We ran r²SCAN on triclinic KNa₂P₃O₉(100) surface (P1̄) (outermost layer O, subsurface KO₂) and found that its surface energy σ is 0.3 J/m^2.
When the (101) surface of KNaLi2Mg2Si2S8 (P-4) is calculated with r2SCAN+rVV10, the surface energy σ is 0.6 J/m^2.
When the (102) surface of Ga2GeTe (I-42d) is calculated with r²SCAN, the surface energy σ is 0.6 J/m^2.
We ran r²SCAN on rhombohedral lanthanum oxyiodide(0001) surface (R3̄m) and found that its surface energy σ is 0.0 J/m^2.
We ran r²SCAN on the (010) surface of ZrWCo (Imma) and found that its surface energy σ is 2.7 J/m^2.
We ran r²SCAN on the (0001) surface of Co3Ni4Pt (P-6m2) and found that its surface energy σ is 2.1 J/m^2.
When the (01-12) surface of Ba2Cu2IrO6 (R-3m) (ending in BaO over Cu) is calculated with r²SCAN, the surface energy σ is 0.8 J/m^2.
When tetragonal Ti₅AlSb₂(001) surface (I4/mcm) is calculated with r²SCAN, the surface energy σ is 1.7 J/m^2.